Formula & Symmetry & System & Functional & Remark & Result \\
\hline
MgV₃N & No. 221 & - & r2SCAN+SOC & - & density of states within about 0.2 eV of the Fermi level 0.781 states/eV per atom; largest spin moment on one atom 0.829 μB; largest orbital moment on one atom, in size 0.016 μB \\
Au₂AlSn & No. 11 & - & r²SCAN & - & resistivity times mean free path along worst axis 15.9 ×10⁻¹⁶ Ω m² \\
Na6CdSn2 & C2/m & at 6 GPa & r²SCAN & - & volume 23.2 Å³ per atom \\
Ca₂LaRh₂ & No. 71 & - & r²SCAN & - & bulk modulus 53 GPa \\
NbFe4Pt & F-43m & - & r²SCAN & - & site moments (Nb) -0.81 μB; site moments (Fe) 2.61 μB; site moments (Pt) 0.26 μB \\
BiSbF₈ & No. 11 & - & r2SCAN+rVV10 & - & gap slope with pressure -23.2 meV/GPa; calculated gap slope with log volume 0.85 eV; calculated least direct gap slope with log volume 0.60 eV; hydrostatic bulk modulus 36.4 GPa \\
Sc₄GeSe₃ & No. 12 & - & r2SCAN, for the best-conducting or the mean polarisation & above a zero of ε1 at 1.32 eV that is too damped to count & energy of the lowest plasmon for the best-conducting or the mean polarisation 17.97 eV \\
chalcopyrite copper aluminum selenide & - & +1% [001] uniaxial strain & SCAN & - & energy relative to the unstrained cell 0.313 meV/atom; uniaxial stress, positive in tension 0.500 GPa \\